## CuPd2O3 (Cccm, orthorhombic), temperature: 300
Boltzmann equation in r2SCAN+rVV10 results
remark: without scattering by spins
average lattice thermal conductivity at 300 K (r2SCAN+rVV10): 58.5 W m-1 K-1
lattice thermal conductivity along the least conductive direction at 300 K (BTE, r2SCAN): 48.65 W m-1 K-1
ratio of largest to smallest principal lattice thermal conductivity at 300 K from the phonon Boltzmann equation at the r²SCAN level: 1.36

## GeIr2Te3 (P2_1, monoclinic), temperature: 300
Boltzmann equation in r2SCAN+rVV10 results
remark: without scattering by electrons
average lattice thermal conductivity at 300 K (r2SCAN+rVV10): 15.2 W m-1 K-1
lattice thermal conductivity along the least conductive direction at 300 K (BTE, r2SCAN): 14.02 W m-1 K-1
ratio of largest to smallest principal lattice thermal conductivity at 300 K from the phonon Boltzmann equation at the r²SCAN level: 1.14

## Ra2AuAs (Fm-3m, cubic), temperature: 300
Boltzmann equation in r2SCAN+rVV10 results
average lattice thermal conductivity at 300 K (r2SCAN+rVV10): 1.12 W m-1 K-1
lattice thermal conductivity along the least conductive direction at 300 K (BTE, r2SCAN): 1.12 W m-1 K-1
ratio of largest to smallest principal lattice thermal conductivity at 300 K from the phonon Boltzmann equation at the r²SCAN level: 1.00
mean fractional phonon linewidth at T = 300 K from r²SCAN Boltzmann transport calculations: 2.35 %
Wigner coherence term as a fraction of the total lattice thermal conductivity at 300 K (r2SCAN, Boltzmann transport): 5.22 %